HSE predicts that WCrSi2C4 (space group P3m1) (on the lattice of WMoSi2C4) has a calculated band gap of 0.0 eV.
r²SCAN gives NbGaBaO5 (space group C2/c) an energy above hull of 33 meV/atom, a cohesive energy of 6.00 eV/atom and a density of 5.45 g/cm³.